First-principles data

Task: estimate the PET-OMat-S (machine-learned potential) result for monoclinic ordered Mg0.4Cd0.6Se (Cm, #8).
Answer: unit-cell volume (20 atoms) 573.2 Å³ and volume per atom 28.66 Å³

Q: What does MACE-MPA-0 (machine-learned potential) give for orthorhombic barium vanadium sulfide (BaVS3) (C2221, #20)?
A: The unit-cell volume is 441.2 Å³ and the number of atoms in the cell is 20.

Q: What does PET-OMAD-S+D3(BJ) (machine-learned potential) give for orthorhombic silicon disulfide (Ibam, #72)?
A: The unit-cell volume is 266.1 Å³ and the number of formula units Z is 4.

Task: estimate the CHGNet 0.3.0 (machine-learned potential) result for BaAl2HfO6 (P4/mmm).
Answer: unit-cell volume 106.7 Å³ and number of atoms in the cell 10

Q: What does MACE-MPA-0 (machine-learned potential) give for CuTa2W5 (Pm)?
A: The unit-cell volume (Z = 1) is 128.4 Å³.

Task: estimate the DFT (PBEsol) result for tetragonal ordered K0.5Na0.5N3 (P4/mcc, #124).
Answer: unit-cell volume (16 atoms) 228.6 Å³

Task: estimate the PET-OMAD-S (machine-learned potential) result for orthorhombic Cd1 Sn1 Ti6 (Pmm2, #25).
Answer: unit-cell volume (8 atoms) 138.4 Å³ and volume per atom 17.31 Å³

Q: What does r2SCAN+U give for trigonal Cl6 K1 Na1 Np1 (P-31c, #163)?
A: The unit-cell volume is 575.6 Å³ and the number of atoms in the cell is 18.

Q: What does HISS give for hexagonal Cu1 Sn1 Ta1 (P63/mmc, #194)?
A: The unit-cell volume is 100.5 Å³, the number of atoms in the cell is 6 and the volume per atom is 16.75 Å³.

Task: estimate the EAM (force field) result for Fe5Pt4Pd (Pmmm).
Answer: unit-cell volume (Z = 1) 129.1 Å³ and volume per atom 12.91 Å³

Task: estimate the DFT (r2SCAN) result for tetragonal Cu1 Mg1 Pt2 (I4/mmm, #139).
Answer: unit-cell volume (8 atoms) 115.4 Å³

Task: estimate the DFT (r2SCAN) result for orthorhombic Ag3 Pd5 (Fmmm, #69).
Answer: unit-cell volume (32 atoms) 503.0 Å³ and volume per atom 15.72 Å³

Q: What does DFT (r2SCAN) give for monoclinic In1 Nb2 O8 Y1 (P2, #3)?
A: The unit-cell volume is 148.7 Å³, the number of formula units Z is 1 and the volume per atom is 12.39 Å³.

Task: estimate the GAM result for Na2UF6 (P321).
Answer: unit-cell volume (9 atoms) 121.0 Å³

Task: estimate the DFT (r2SCAN) result for tetragonal C1 Dy2 O1 (I41/amd, #141).
Answer: unit-cell volume (Z = 4) 241.8 Å³ and volume per atom 15.11 Å³

Q: What does DFT (r2SCAN) give for orthorhombic lanthanum disulfide (LaS2) (Pnma, #62)?
A: The unit-cell volume (24 atoms) is 559.7 Å³.

Q: What does DFT (PBEsol) give for tetragonal Ba1 Hf1 Nb1 O6 Pb1 (P42/mmc, #131)?
A: The unit-cell volume (Z = 2) is 273.8 Å³.

Q: What does LAK give for damiaoite (PtIn2)?
A: The unit-cell volume (12 atoms) is 277.4 Å³ and the volume per atom is 23.12 Å³.

Q: What does DFT (r2SCAN) give for tetragonal Bi1 Pt6 Sn1 (P4/mmm, #123)?
A: The unit-cell volume (8 atoms) is 136.1 Å³.

Q: What does HISS+SOC give for trigonal Au1 Pt2 Te6 (P-31m, #162)?
A: The unit-cell volume (9 atoms) is 229.1 Å³.

Task: estimate the DFT (PBEsol) result for trigonal carbon dioxide (CO2) (P3121, #152).
Answer: unit-cell volume 64.24 Å³ and number of atoms in the cell 9

Task: estimate the PET-MAD-S 1.6 (machine-learned potential) result for Pu2C3-type lanthanum sesquicarbide.
Answer: unit-cell volume (40 atoms) 680.5 Å³

Task: estimate the GFN1-xTB (tight binding) result for rhombohedral Al3 As4 B1 (R3m, #160).
Answer: unit-cell volume (hexagonal axes) 469.2 Å³ and number of formula units Z 3

Task: estimate the PBE+D4 result for orthorhombic mercuric oxide.
Answer: unit-cell volume (8 atoms) 136.2 Å³ and volume per atom 17.03 Å³